When cubic SrRuO3 in Pm-3m is calculated with MACE-MPA-0 (machine-learned potential), the unit-cell volume (5 atoms) is 63.10 Å³.

When AlOCl in Pca21 is calculated with r2SCAN+rVV10, the unit cell volume is 220.2 Å³ and the number of atoms in the cell is 12.

When hexagonal CdS is calculated with PET-OMat-S+D3(BJ) (machine-learned potential), the unit-cell volume (Z = 2) is 100.9 Å³ and the volume per atom is 25.22 Å³.

We ran LDA on Cs2AgBiCl6 double perovskite in Fm-3m and found that its cell volume (Z = 4) is 1149 Å³.

When LaCu2Ga2 in P4/nmm is calculated with r²SCAN, the unit cell volume is 183.1 Å³ and the number of atoms in the cell is 10.

When Hf3TaN4 in Pmm2 is calculated with r2SCAN+D3(BJ)-ATM, the unit cell volume is 90.05 Å³, the number of atoms in the cell is 8 and the volume per atom is 11.26 Å³.

When TaNb2CN2 in Immm is calculated with PET-MAD-S 1.6 (machine-learned potential), the unit cell volume (Z = 2) is 132.5 Å³ and the volume per atom is 11.04 Å³.

When W in Ibam is calculated with HSE06, the conventional cell volume is 194.5 Å³ and the number of atoms in the cell is 12.